DFT results

Task: estimate the MACE-MPA-0 (machine-learned potential) result for K2MgC2O6 (R-3m, No. 166).
Answer: volume of the unit cell (hexagonal axes) 425.0 Å³ and number of formula units Z 3

Q: What does r2SCAN give for RbKNb2O6 (P4/mmm)?
A: The unit cell volume (10 atoms) is 167.2 Å³.

Task: estimate the r2SCAN result for Pd9Ge2Bi (P4/mmm, No. 123).
Answer: cell volume V 187.3 Å³, number of formula units Z 1 and volume per atom 15.61 Å³

Q: What does rev-vdW-DF2 give for MnPTe3 (C2/m, No. 12)?
A: The unit cell volume (20 atoms) is 536.6 Å³ and the volume per atom is 26.83 Å³.